When C6H8Cu2Mo3N6O10 [P-1] is calculated with r2SCAN+rVV10, the mean Bader charge (Cu) is 0.81 e, the mean Bader charge (Mo) is 2.74 e, the mean Bader charge (C) is 0.83 e, the mean Bader charge (O) is -1.01 e, the mean Bader charge (N) is -1.00 e and the mean Bader charge (H) is 0.16 e.
When PtAu<sub>14</sub>Zn [Amm2, orthorhombic] is calculated with r2SCAN, the states at Fermi level with spin-orbit coupling is 0.22 per eV per atom.
When Cd2Zn2S3Se [R3m] is calculated with HSE06, the calculated band gap is 2.2 eV.
When TiNiH<sub>3</sub> [Cmcm, orthorhombic] is calculated with r2SCAN, the states at the Fermi level per eV per atom of its element (Ti 3d) is 0.99, the states at the Fermi level per eV per atom of its element (Ni 3d) is 0.49 and the states at the Fermi level per eV per atom of its element (H 1s) is 0.017.
When Mo2Si3C5 [R3m] (+1% biaxial strain in the (0001) plane) is calculated with SOGGA, the calculated band gap is 0.0 eV.
We ran r2SCAN+rVV10 on amorphous Sr36Hf35Al29 oxide (remark: a learned potential made the glass) and found that its density is 5.815 g/cm³, its Young's modulus is 94.389 GPa, its mean coordination of the cations is 5.664, its mean bond length is 2.229 Å and its formation energy is -3.444 eV/atom.
When CoFe<sub>2</sub>(PO<sub>4</sub>)<sub>3</sub> [R-3c, rhombohedral] is calculated with r2SCAN+U, the field gradient Vzz (Co) is -20.9 ×10²¹ V/m², the field gradient's asymmetry (Co) is 0.05, the quadrupole coupling size (Co) is 213 MHz, the highest NQR line (Co) is 45.5 MHz, the field gradient Vzz (Fe) is 2.24 ×10²¹ V/m² and the field gradient's asymmetry (Fe) is 0.02.
When NaGdI<sub>4</sub> [P2/m, monoclinic] is calculated with PBEsol, at the ground state's structure, the estimated depth of Ce³⁺'s 5d level below the conduction band is 0.74 eV.
We ran DD-RSH-CAM on the point defect Na<sub>i</sub> in 3C-carborundum and found that its transition level below conduction band (+1/0) is 0.04 eV.
We ran HSE06 on Ta on Ti's site in BaTiF6 [R-3m] (remark: further charges may be stable) and found that its transition level above valence band (+1/0) is 6.05 eV and its transition level below conduction band (+1/0) is 0.66 eV.
When PtIrS<sub>4</sub> [C2/m, monoclinic] is calculated with r2SCAN+rVV10, the elastic constant (C46) is -13.9 GPa.
We ran r2SCAN on the (10-14) surface of HfZrCN [R3m] (ending in HfZrCN over HfZrCN) and found that its work function is 2.7 eV.